crystal; space group; theory; result
Se; P2₁; rVV10; "volume of the conventional unit cell 114.5 Å³; number of atoms in the cell 4"
Sr2Ag2AsPO8; Amm2; MACE-MPA-0 (machine-learned potential); volume of the conventional unit cell (28 atoms) 427.8 Å³
orthorhombic perovskite LaYO₃; -; PET-MAD-S 1.6 (machine-learned potential); volume of the conventional unit cell (20 atoms) 305.3 Å³
Ba₂Ga₂O₅; C2/m; r2SCAN; "volume of the conventional unit cell 270.1 Å³; number of formula units Z 2"
2H-CdI₂; -; HSE06+D3; volume of the conventional unit cell (3 atoms) 102.6 Å³
Ca₃PdN; Pmma; r2SCAN; "volume of the conventional unit cell 218.8 Å³; number of atoms in the cell 10"
Hf₃S₂Se₂Te₂; P3m1; rev-vdW-DF2; "volume of the conventional unit cell 229.6 Å³; number of atoms in the cell 9; volume per atom 25.51 Å³"
Rb₂CdF₄; I4/mmm; MACE-MPA-0 (machine-learned potential); volume of the conventional unit cell (14 atoms) 289.4 Å³
PdNiGe₄; R-3m; r2SCAN; volume of the conventional unit cell (hexagonal axes, 18 atoms) 300.6 Å³
PrAg₂In; Fm-3m; r2SCAN; "volume of the conventional unit cell 361.8 Å³; number of formula units Z 4"
Ti₂Ag; I4/mmm; r2SCAN; volume of the conventional unit cell (6 atoms) 102.5 Å³
LuTaO₄; P2/c; PBE; volume of the conventional unit cell (Z = 2) 150.9 Å³
Al₂Si₂O₇; C2/m; HSE06; volume of the conventional unit cell (Z = 2) 214.1 Å³
Sb(TeO₃)Cl; Pnma; r2SCAN+D4; volume of the conventional unit cell (24 atoms) 439.9 Å³
InAlO₃; R32; r2SCAN; "volume of the conventional unit cell (hexagonal axes) 317.4 Å³; number of formula units Z 6; volume per atom 10.58 Å³"
WMoS₃Se; Pm; PET-MAD-S 1.6+D3(BJ) (machine-learned potential); "volume of the conventional unit cell 110.9 Å³; number of formula units Z 1"
AuCrSe₂; R3m; r2SCAN; "volume of the conventional unit cell (hexagonal axes) 251.6 Å³; number of atoms in the cell 12"
Fe₂Pd₇Pt₂; P-1; r2SCAN; volume of the conventional unit cell (11 atoms) 160.8 Å³
Ti4Pt4PbSi3; I-42m; r2SCAN; volume of the conventional unit cell (24 atoms) 426.2 Å³
Na₂NiP₂; P2₁/c; r2SCAN; volume of the conventional unit cell (10 atoms) 162.9 Å³
InGaS₃; R32; PBE; "volume of the conventional unit cell (hexagonal axes) 623.5 Å³; number of formula units Z 6"
Ba₂TiVO₆; P4/mmm; PBEsol; volume of the conventional unit cell (10 atoms) 122.7 Å³
UAl₃C₃; P6₃/mmc; r2SCAN; "volume of the conventional unit cell (Z = 2) 175.3 Å³; volume per atom 12.52 Å³"
Ba₂Ir₃AuSn₄; P-4m2; r2SCAN; "volume of the conventional unit cell 240.6 Å³; number of atoms in the cell 10; volume per atom 24.06 Å³"